DFT results

Q: What does r2SCAN+rVV10 give for YOBr (yttrium oxide bromide) (P4/nmm)?
A: The unit cell volume is 120.7 Å³ and the number of atoms in the cell is 6.

Q: What does PET-OMat-S (machine-learned potential) give for PdP2 (C2/c)?
A: The unit cell volume is 205.7 Å³, the number of formula units Z is 4 and the volume per atom is 17.14 Å³.

Task: estimate the GGA-PBEsol result for ZrV2N3 (P-3m1).
Answer: volume of the conventional unit cell (6 atoms) 57.15 Å³ and volume per atom 9.524 Å³

Q: What does B3LYP+SOC give for RbAlPH (P63mc)?
A: The unit cell volume (Z = 2) is 179.7 Å³.

Task: estimate the GGA-PBE result for CsLiSO (P3m1).
Answer: unit-cell volume (8 atoms) 209.2 Å³

Task: estimate the r2SCAN meta-GGA result for rubidium lithium osmium oxide (RbLiOsO4) (I-4).
Answer: volume of the conventional unit cell (14 atoms) 266.7 Å³

Q: What does r2SCAN+rVV10 give for rock-salt columbium carbide?
A: The unit cell volume (8 atoms) is 89.60 Å³ and the volume per atom is 11.20 Å³.

Q: What does MACE-MPA-0+D3(BJ) (machine-learned potential) give for K2PbCd2Te4 (C2/m)?
A: The volume of the conventional unit cell (Z = 2) is 619.7 Å³.

Task: estimate the r2SCAN+rVV10 result for PaHTeI (R3m).
Answer: conventional cell volume (hexagonal axes, Z = 3) 321.1 Å³ and volume per atom 26.76 Å³

Q: What does PBEsol+SOC give for NaIF6 (R-3)?
A: The unit cell volume (hexagonal axes) is 448.7 Å³ and the number of atoms in the cell is 24.

Q: What does GGA-PBE give for ordered Hf0.5Zr0.5O2 (P21/m)?
A: The conventional cell volume (12 atoms) is 136.6 Å³.

Q: What does r2SCAN+U give for CaPbMn2O6 (Pmn21)?
A: The cell volume V is 221.0 Å³ and the number of formula units Z is 2.

Q: What does GGA-PBE give for potassium gadolinium chromium sulfide (KGd2CrS5) (Cmcm)?
A: The unit cell volume (36 atoms) is 839.2 Å³.

Q: What does GGA-PBEsol give for ordered Ge0.5Si0.5O2 (Pmn21)?
A: The unit cell volume (12 atoms) is 103.5 Å³.

Task: estimate the r2SCAN meta-GGA result for SiC (carborundum) (Pnnm).
Answer: unit cell volume (Z = 12) 251.0 Å³

Task: estimate the SevenNet-0 (machine-learned potential) result for InB2Al2P5 (C2221).
Answer: volume of the unit cell 701.1 Å³ and number of atoms in the cell 40

Q: What does r2SCAN+U give for magnesium vanadium oxide (Mg3VO4) (I4132)?
A: The unit cell volume (Z = 8) is 607.4 Å³ and the volume per atom is 9.490 Å³.

Task: estimate the HSE06 hybrid DFT result for Cu2HgBr2ClI (P1).
Answer: cell volume V (Z = 1) 206.3 Å³ and volume per atom 29.47 Å³

Q: What does r2SCAN meta-GGA give for In2SiTe (I-42d)?
A: The volume of the unit cell is 511.4 Å³ and the number of formula units Z is 4.

Task: estimate the HSEsol result for ordered K1.5Na0.5N2Cl (Cm).
Answer: conventional cell volume 425.4 Å³ and number of atoms in the cell 20

Q: What does r2SCAN+U give for Mn9(PO4)8 (P-1)?
A: The unit cell volume is 632.1 Å³ and the number of atoms in the cell is 49.

Q: What does GGA-PBE give for titanium germanide (Ti5Ge3) (P63/mcm)?
A: The volume of the unit cell is 259.8 Å³, the number of formula units Z is 2 and the volume per atom is 16.24 Å³.

Task: estimate the r2SCAN meta-GGA result for barium gold germanide (BaAuGe2) (Cmcm).
Answer: unit cell volume (16 atoms) 421.4 Å³

Task: estimate the PET-OMAD-S (machine-learned potential) result for the Ba-Mg-Bi compound BaMg2Bi2 (P-3m1).
Answer: unit cell volume 166.9 Å³, number of formula units Z 1 and volume per atom 33.38 Å³